Simulation summary

Calculations on Li4Al3NbO8 [P3m1, trigonal] with r2SCAN meta-GGA yield a unit cell volume of 408.5 Å³, a number of formula units Z of 3 and a volume per atom of 8.510 Å³.

With DFT-LDA, we obtain for HfMn2P2 [I4/mmm, tetragonal] a unit cell volume (Z = 2) of 125.1 Å³.

Calculations on Sc4GaC2Pb [P-6m2, hexagonal] with r2SCAN meta-GGA yield a unit cell volume (8 atoms) of 143.9 Å³.

With r2SCAN meta-GGA, we obtain for Heusler Co2FeSn [Fm-3m, cubic] a unit cell volume (Z = 4) of 211.8 Å³ and a volume per atom of 13.24 Å³.

Calculations on MgMnPd4Au2N2 [I4/mmm] with r2SCAN meta-GGA (remark: not the ground state) yield a unit cell volume (20 atoms) of 278.9 Å³.

With r2SCAN meta-GGA, we obtain for LaScHfO5 [Pnma, orthorhombic] a unit cell volume of 421.1 Å³ and a number of atoms in the cell of 32.

With r2SCAN meta-GGA, we obtain for SrCa2CuN [P4/mmm, tetragonal] a unit cell volume of 121.1 Å³ and a number of formula units Z of 1.

With PET-OMat-S (machine-learned potential), we obtain for YCu2GeP [I4mm, tetragonal] a unit cell volume (10 atoms) of 161.1 Å³.

Calculations on AgAlO2 [P63/mmc] with r2SCAN meta-GGA yield a unit cell volume (8 atoms) of 88.08 Å³.

With DFT (PBE), we obtain for ZrTi3Si4 [Pmm2] a unit cell volume of 126.1 Å³ and a number of formula units Z of 1.

With r2SCAN meta-GGA, we obtain for VFeB [Pnma] a unit cell volume of 115.7 Å³ and a number of atoms in the cell of 12.

With DFT (PBE), we obtain for PtSeTe [P3m1, trigonal] a unit cell volume of 70.61 Å³ and a number of formula units Z of 1.

Calculations on Li3BiS3 [Pmn21, orthorhombic] with r2SCAN+rVV10 yield a unit cell volume of 276.2 Å³ and a number of formula units Z of 2.

With DFT (PBEsol), we obtain for Co3CuN [Pm-3m] a unit cell volume (5 atoms) of 49.82 Å³ and a volume per atom of 9.963 Å³.

Calculations on SrMn3S4 [P3121, trigonal] with r2SCAN meta-GGA yield a unit cell volume (Z = 3) of 554.6 Å³ and a volume per atom of 23.11 Å³.

With DFT (PBEsol), we obtain for HfTi4VN6 [P4/mmm] a unit cell volume (Z = 1) of 115.0 Å³.